Simulation summary

formula & symmetry & method & remark & result \\
\hline
PO$_2$Cl$_3$ & P$\bar{1}$ & r²SCAN+D4 & - & magnetic moment 0.00 μB per formula unit \\
Rb$_2$Ni$_2$F$_7$ (rubidium nickel fluoride) & P4/mmm & r²SCAN+U & - & magnetic moment 3.00 μB/formula unit \\
spinel MgYb$_2$S$_4$ & - & r²SCAN & the magnetic order is undecided & total moment μ$_{tot}$ 0.00 μB per formula unit \\
NbSi$_2$AsP$_3$ & R3m & r²SCAN+rVV10 & the magnetic order is undecided & magnetic moment per formula unit 0.69 μB \\
Co-Cu compound CoCu & P$\bar{6}$m2 & PW91 & - & total spin moment per formula unit 1.51 μB \\
ThPt2Ge2 & P4/nmm & r²SCAN & - & total spin moment per formula unit 0.00 μB \\
MnScThO$_5$ (manganese scandium thorium oxide) & P$\bar{1}$ & r²SCAN+U & - & total moment μ$_{tot}$ 0.00 μB per formula unit \\
Fe6AlSnC2 & Fm-3m & HISS & another spin order may be lower & total magnetic moment per formula unit 13.04 μB \\
Hf$_6$AlP$_2$ (hafnium aluminum phosphide) & C2/c & r²SCAN+rVV10 & - & total moment μ$_{tot}$ 0.00 μB per formula unit \\
gadolinium manganite (GdMnO$_3$) & R$\bar{3}$c & PBE & not the ground state & magnetic moment 10.96 μB/formula unit \\
SrMg$_3$Zn$_{12}$S$_{16}$ (strontium magnesium zinc sulfide) & I$\bar{4}$3m & r²SCAN & - & total magnetic moment 0.00 μB/formula unit \\
bromine(I) fluoride (BrF) & Cmc2$_1$ & r²SCAN+rVV10 & - & magnetic moment 0.00 μB per formula unit \\
γ-CuTi-type AgZr & - & r²SCAN & - & total magnetic moment per formula unit 0.00 μB \\
IrCuO4 & Cmmm & PBEsol & - & magnetic moment per formula unit 0.47 μB \\
MgCu$_2$VTe$_4$ (magnesium copper vanadium telluride) & I$\bar{4}$2m & PBEsol+SOC & another spin order may be lower & total magnetization per formula unit 1.02 μ_B \\
CaBe$_3$O$_4$ (calcium beryllium oxide) & C2 & r²SCAN & - & total spin moment 0.00 μB/formula unit \\
W-Mn compound W$_3$Mn & Cmmm & r²SCAN+rVV10 & another spin order may be lower & net moment 2.23 μB/formula unit \\
Ti$_3$GeC$_2$ & P6$_3$/mmc & optB88-vdW & - & magnetic moment per formula unit 0.00 μB \\
Mn-Co-In compound Mn$_3$Co$_3$In$_2$ & P$\bar{4}$m2 & PBEsol & another spin order may be lower & total spin moment per formula unit 13.83 μB \\
Re-Os compound ReOs & Pmma & r²SCAN & - & magnetic moment per formula unit 0.00 μB \\
MnTi$_3$O$_8$ (manganese titanium oxide) & C2/m & HSE06 & the magnetic order is undecided & magnetic moment per formula unit 3.0 μB \\
Ba$_3$Ti$_2$O$_8$ & P1 & r²SCAN & - & total moment μ$_{tot}$ 0.00 μB per formula unit \\
PtO2 & Pa-3 & r²SCAN & - & magnetic moment 0.00 μB/formula unit \\
CaOsO$_4$ (calcium osmium oxide) & I4$_1$/a & r²SCAN & - & total moment μ$_{tot}$ 0.00 μB per formula unit \\